First-principles data

LiTl(110) on a Hf2N2S(01-11) substrate by r²SCAN+rVV10 (remark: this method failed a lab check: work of separation) => work of separation 0.87 J/m²
KNO3(11-20) on a PbTe(111) substrate, lattice match 2 by r²SCAN+rVV10 => work of separation 0.182 J/m², shortest distance across 2.94 Å, interface dipole -0.380 eV
bilayer of Hf3Se2 by r²SCAN+rVV10 (remark: this method failed a lab check: work of separation) => work of separation 0.499 J/m²
P-6m2 TaN(11-20) on R-3 Pd20Te7(10-11) by r²SCAN+rVV10 => work of separation 3.54 J/m², shortest distance across 2.08 Å, contact potential -0.365 eV
Pm-3m TiTc(110) on I4/mmm WSi2(001) by r²SCAN+rVV10 => work of separation 4.97 J/m², shortest distance across 2.32 Å, contact potential -0.0339 eV
Au(111) on a Rb2S(110) substrate, lattice match 2 by r²SCAN+rVV10 (remark: this method failed a lab check: work of separation) => work of separation 0.777 J/m²
WSe2(0001) on a ZnSe(110) substrate by r²SCAN+rVV10 => work of separation 0.25 J/m², shortest distance across 3.52 Å, interface dipole -0.05 eV
F-43m BeS(110) on Aea2 Si2CN4(100) by r²SCAN+rVV10 => work of separation 0.910 J/m², shortest distance across 1.62 Å, interface dipole -0.0474 eV
monoclinic HfO2(11-1) on a BaSe(100) substrate by r²SCAN+rVV10 => work of separation 0.639 J/m², shortest distance across 2.65 Å, interface dipole 0.762 eV
LiBr(100) on a SrTiO3(100) substrate by r²SCAN+rVV10 => work of separation 0.916 J/m², shortest distance across 2.01 Å, interface dipole 3.23 eV
SiC2N4(111) on an AlF3(0001) substrate by r²SCAN+rVV10 => work of separation 1.10 J/m², shortest distance across 1.70 Å, interface dipole -1.70 eV
Cu(111) on a V2AlC(0001) substrate by r²SCAN+rVV10 => work of separation 4.30 J/m², shortest distance across 2.44 Å, contact potential 0.0554 eV
Ge4As2Te7(0001) on a Bi2S3(100) substrate by r²SCAN+rVV10 => work of separation 0.271 J/m², shortest distance across 3.25 Å
P42/nmc ZrO2(100) on C2/c Lu2SiO5(20-1) by r²SCAN+rVV10 => work of separation 1.61 J/m², shortest distance across 2.00 Å, interface dipole -0.76 eV
V(110)/SrO-terminated SrTiO3(001) (cubic perovskite structure) interface by r²SCAN+rVV10 (remark: this method failed a lab check: a work of adhesion's change between two substrates) => work of separation 1.53 J/m², work of adhesion (at most twice the metal's surface energy) 1.53 J/m², contact angle 118 degrees
LiGa(110) on a ZrPtGe(001) substrate by r²SCAN+rVV10 => work of separation 2.60 J/m², shortest distance across 2.43 Å, contact potential -1.16 eV